FeSiAl (I4mm) | r2SCAN meta-GGA | cell volume V (Z = 2): 72.89 Å³
LaIrSi₃ (I4mm) | DFT (PBE) | conventional cell volume (10 atoms): 182.9 Å³